First-principles data

Compound & Space group & Method & Result \\
\hline
Rb$_{3}$Pb$_{2}$PaS$_{6}$ & C2/m, No. 12 & r²SCAN+rVV10 & Pb-site V$_{zz}$ 0.91 ×10²¹ V/m²; electric field gradient asymmetry η at the lead nucleus 0.92; Pa-site V$_{zz}$ 10.3 ×10²¹ V/m²; electric field gradient asymmetry η at the protactinium nucleus 0.12 \\
La$_{2}$Mg$_{4}$NiAg & Amm2, No. 38 & r2SCAN & Ni-site V$_{zz}$ 8.21 ×10²¹ V/m²; electric field gradient asymmetry η at the nickel nucleus 0.03; Ni quadrupolar coupling constant C$_{Q}$ (absolute value) 32.1 MHz; highest pure quadrupole resonance frequency of nickel 16.1 MHz; Ag-site V$_{zz}$ 13.6 ×10²¹ V/m²; electric field gradient asymmetry η at the silver nucleus 0.25 \\
NaGd3Ti2Sb2O14 & C2/m & r2SCAN & Na-site V$_{zz}$ -1.64 ×10²¹ V/m²; electric field gradient asymmetry η at the sodium nucleus 0.16; Na quadrupolar coupling constant C$_{Q}$ (absolute value) 4.13 MHz; highest pure quadrupole resonance frequency of sodium 2.07 MHz; Sb-site V$_{zz}$ -7.22 ×10²¹ V/m²; electric field gradient asymmetry η at the antimony nucleus 0.81 \\
Sr$_{2}$RhSn$_{8}$ & P4/mmm, No. 123 & r2SCAN & Sr-site V$_{zz}$ 1.17 ×10²¹ V/m²; electric field gradient asymmetry η at the strontium nucleus 0.00; Sr quadrupolar coupling constant C$_{Q}$ (absolute value) 8.66 MHz; highest pure quadrupole resonance frequency of strontium 1.44 MHz \\
MgPd$_{2}$Au & P4/mmm, No. 123 & r2SCAN & Mg-site V$_{zz}$ -0.34 ×10²¹ V/m²; electric field gradient asymmetry η at the magnesium nucleus 0.00; Mg quadrupolar coupling constant C$_{Q}$ (absolute value) 1.65 MHz; highest pure quadrupole resonance frequency of magnesium 0.496 MHz; Pd-site V$_{zz}$ -5.75 ×10²¹ V/m²; electric field gradient asymmetry η at the palladium nucleus 0.33 \\
SrPd$_{4}$SnAs$_{2}$ & P4/mmm, No. 123 & r2SCAN & As-site V$_{zz}$ 14.5 ×10²¹ V/m²; electric field gradient asymmetry η at the arsenic nucleus 0.00; As quadrupolar coupling constant C$_{Q}$ (absolute value) 109 MHz; highest pure quadrupole resonance frequency of arsenic 54.7 MHz \\
Ra2CoReO6 & Fm-3m & r²SCAN+U & O-site V$_{zz}$ 4.93 ×10²¹ V/m²; electric field gradient asymmetry η at the oxygen nucleus 0.34; O quadrupolar coupling constant C$_{Q}$ (absolute value) 3.05 MHz; highest pure quadrupole resonance frequency of oxygen 0.895 MHz \\
Mg$_{2}$SeS & I$\bar{4}$2d, No. 122 & r2SCAN & Mg-site V$_{zz}$ -0.30 ×10²¹ V/m²; electric field gradient asymmetry η at the magnesium nucleus 0.89; Mg quadrupolar coupling constant C$_{Q}$ (absolute value) 1.45 MHz; highest pure quadrupole resonance frequency of magnesium 0.391 MHz; Se-site V$_{zz}$ -1.19 ×10²¹ V/m²; electric field gradient asymmetry η at the selenium nucleus 0.00 \\